Computed values

Formula  Symmetry  Case  Method  Remark  Result  expt.
AgCuPt  F-43m  -  PBEsol  doubtful  mean Fermi velocity ⟨v_F⟩ 3.685 10⁵ m/s  -
IrGaGe  F-43m  wavelength: 800, thickness: 10  PBEsol  -  lowest principal plasma energy 6.78 eV; optical reflectivity at a wavelength of 800 nm 81 %; plasmonic quality factor −ε_1/ε_2 at 800 nm 1.76; lightness in CIE L*a*b* colour space 76; color coordinate a* -2; b* value -6  -
hexagonal BeThB  P-6m2  -  r2SCAN  -  formation enthalpy -0.2 eV per atom  -
tetragonal Cu4Pd  P42/m  (1 0 0) face  PBE  -  surface energy 1.6 J/m2  -
orthorhombic MoWS4  Pmmn  2D sheet, number of layers: 1  SevenNet-l3i5+D3(BJ) (machine-learned potential)  -  energy of cleavage 0.5 J/m2  -
rhombohedral HfS2  R-3m  -  r2SCAN  -  crystallographic density D_x 5.15 g/cm³; energy above the convex hull of competing phases 10 meV atom⁻¹; E_coh 5.88 eV per atom  HfS2 (P-3m1): density = 6.03 g/cm³
monoclinic NbLaBa2O6  C2/m  -  r2SCAN  -  crystallographic density D_x 6.18 g/cm³; energy above the convex hull of competing phases -17 meV atom⁻¹; E_coh 6.43 eV per atom  -
orthorhombic MoO3·H2O  Ama2  -  r2SCAN+rVV10  -  net magnetic moment μ 0.0 Bohr magnetons per atom  -
hexagonal HfWN2  P-6m2  -  PBEsol  -  formation enthalpy -1.1 eV per atom  -
monoclinic FeAgK2Br6  P21/c  transition: Néel  r2SCAN+rVV10 fit to orders  -  Weiss constant from a fit to ordered spin states -264 K; spin-wave bandwidth from exchange constants fitted to magnetic orderings 20 meV; spin-wave speed c from a spin model fitted to the energies of magnetic orderings 15.5 km/s  -
tetragonal NbTiO4  I-4m2  +4.5% uniaxial strain parallel to [001]  PBEsol  -  a-axis lattice constant 3.852 angstrom; c 10.00 angstrom; crystallographic density D_x 4.582 g/cm³; avg. NN distance r_NN 1.980 angstrom; smallest first-neighbour distance of niobium 1.979 angstrom; largest Nb–ligand distance in the first coordination shell 2.034 angstrom  -
rhombohedral AuLuO2  R-3m  -  r2SCAN+rVV10  -  crystallographic density D_x 10.87 g/cm³; E_coh 5.96 eV per atom  -
rhombohedral InScN2  R-3m  -  PBEsol  -  computed E_g^dir 1.447 eV  -
Cd3TeO6  R-3  -  r2SCAN  -  crystallographic density D_x 6.88 g/cm³; energy above the convex hull of competing phases -60 meV atom⁻¹; E_coh 3.57 eV per atom  -
Ti2GaC MAX phase  P63/mmc  -  r2SCAN  -  basal-plane ρ_e-ph at 300 K 10.56 μΩ-cm; phonon resistivity ρ_ph parallel to c at T = 300 K 47.68 μΩ-cm; EPC constant λ 0.184; electron mean free path λ (300 K) 12.07 nm  -
matlockite-type PbFI  -  -  PET-OMAD-S (machine-learned potential)  -  C44 3.15 GPa; Hill-averaged Poisson ratio 0.255; polycrystalline longitudinal elastic wave velocity v_l 1.816 km/s; aggregate shear-wave velocity V_S 1.042 km/s; Debye temperature (elastic) 115.6 K  -